Computed values

a-B36W64 / r2SCAN (remark: a learned potential made the glass; this method failed its lab check) / total thermal conductivity (100 K) 1.86 W/(m K) / total thermal conductivity (150 K) 2.64 W/(m K) / total thermal conductivity (200 K) 3.41 W/(m K) / total thermal conductivity (250 K) 4.17 W/(m K) / total thermal conductivity (400 K) 6.49 W/(m K) / total thermal conductivity (500 K) 8.05 W/(m K)
amorphous La50Ni44P6 / r2SCAN (remark: a learned potential made the glass; this method failed its lab check) / total thermal conductivity (600 K) 7.35 W/(m K)